Computed values

Formula; Symmetry; Functional; Remark; Result; measured
Fe₃Pd₄Cu; #139; r2SCAN; -; "formation energy relative to the convex hull 18 meV per atom; E_coh per atom 4.41 eV per atom; total DOS at the Fermi energy 0.59 per eV per atom; bare electronic specific heat coefficient γ 11.20 mJ/(mol K²); theoretical density 10 g/cm^3"; -
DyNiZn; #189; PBEsol+DMFT at 600 K with a fixed double counting; 4f levels left out; "relative DMFT spectral weight of the magnetic ions at the poorer gap edge (taken as 0 for no gap or a gap set by a wide band) 0.00 %; electronic heat capacity coefficient by DMFT 5.64 mJ/(mol K²)"; -
Sr₂Pt₃AgSb₄; #115; r2SCAN; -; "formation energy relative to the convex hull 34 meV per atom; E_coh per atom 4.15 eV per atom; total DOS at the Fermi energy 0.33 per eV per atom; bare electronic specific heat coefficient γ 7.7 mJ/(mol K²); theoretical density 9.42 g/cm^3; formation energy E_f calculated with spin–orbit coupling (SOC) -0.759 eV per atom"; -
YPt; #63; r2SCAN; -; "formation energy relative to the convex hull 10 meV per atom; E_coh per atom 6.24 eV per atom; total DOS at the Fermi energy 0.68 per eV per atom; bare electronic specific heat coefficient γ 3.20 mJ/(mol K²); theoretical density 10.65 g/cm^3; formation energy E_f calculated with spin–orbit coupling (SOC) -1.308 eV per atom"; YPt (phase not stated): formation enthalpy = -208 kJ/mol (298 K, high temperature calorimetry)